First-principles data

* orthorhombic Y2WO6 (#19), v_Y defect, under growth conditions most conducive to the defect, on the 4a site at (0.02, 0.1, 0.47): r2SCAN with HSE06 band edges charge-state +2 formation energy (EF at the VB maximum) 1.61 eV, charge-state -1 formation energy (EF at the VB maximum) 6.65 eV, charge-state -2 formation energy (EF at the VB maximum) 8.10 eV, charge-state -3 formation energy (EF at the VB maximum) 10.21 eV
* Y2Mo3O12 (P-421m), C on O's site, site 4e at 0.37 0.87 0.69, in the growth that favours it most: r2SCAN with HSE06 band edges (remark: further charges may be stable) charge-state +3 formation energy (EF at the VB maximum) -2.55 eV, charge-state +2 formation energy (EF at the VB maximum) -0.46 eV, charge-state +1 formation energy (EF at the VB maximum) 2.29 eV, charge-state 0 formation energy (EF at the VB maximum) 5.96 eV, charge-state -1 formation energy (EF at the VB maximum) 9.01 eV, charge-state -2 formation energy (EF at the VB maximum) 13.29 eV